First-principles data

crystal & space group & theory & result \\
\hline
CsCl-type VRu & - & r²SCAN+rVV10 & cell volume V (2 atoms) 26.68 Å³ \\
CoPd & P-3m1 & GGA-PBEsol & volume of the unit cell 76.27 Å³; number of atoms in the cell 6 \\
SrCa$_{5}$O$_{6}$ (strontium calcium oxide) & #12 & GGA-PBEsol & volume of the unit cell 338.2 Å³; number of atoms in the cell 24 \\
full-Heusler MnCo$_{2}$Sn & - & r²SCAN & volume of the unit cell (16 atoms) 210.8 Å³ \\
Cd$_{2}$PAt & #122 & MN15 & volume of the conventional unit cell 526.6 Å³; number of atoms in the cell 16 \\
CdZnSeS & R3m & r²SCAN & volume of the conventional unit cell (hexagonal axes, 12 atoms) 287.5 Å³ \\
Tl$_{2}$Sc$_{2}$ZrSe$_{6}$ (thallium scandium zirconium selenide) & #12 & r²SCAN+rVV10 & unit cell volume 601.7 Å³; number of formula units Z 2; volume per atom 27.35 Å³ \\
Ti3VO8 & Immm & GGA-PBE & conventional cell volume 252.4 Å³; number of formula units Z 2 \\
Sc2Pt3Sn & P-3m1 & r²SCAN & cell volume (Z = 2) 213.7 Å³ \\
Pt3AuSi6 & R-3m & GGA-PBEsol & cell volume V (hexagonal axes) 488.6 Å³; number of atoms in the cell 30 \\
K$_{3}$V$_{8}$O$_{17}$ (potassium vanadium oxide) & #8 & PBE+U & unit cell volume 733.0 Å³; number of atoms in the cell 56 \\
gamma-VH2 & Fm-3m & r²SCAN & conventional cell volume 73.60 Å³; number of atoms in the cell 12 \\
Pd$_{5}$SnSi (palladium tin silicide) & #123 & vdW-DF & volume of the unit cell 119.3 Å³; number of atoms in the cell 7 \\
filled skutterudite SmFe4P12 & - & GGA-PBE & volume of the unit cell 474.0 Å³; number of atoms in the cell 34 \\
C$_{8}$H$_{4}$O$_{4}$Zn & #14 & r²SCAN+rVV10 & cell volume V 703.1 Å³; number of atoms in the cell 68 \\
Nb-W-Pt compound Nb$_{2}$W$_{3}$Pt & #65 & r²SCAN & cell volume V 197.0 Å³; number of atoms in the cell 12 \\